Calculated properties

cubic IrO6Sr2Zr (space group Fm-3m, #225)
functional: r2SCAN
field gradient Vzz (Sr): 0.00 ×10²¹ V/m²
field gradient Vzz (Zr): 0.00 ×10²¹ V/m²
field gradient Vzz (Ir): 0.00 ×10²¹ V/m²
field gradient Vzz (O): 6.27 ×10²¹ V/m²
field gradient's asymmetry (O): 0.00
quadrupole coupling size (O): 3.88 MHz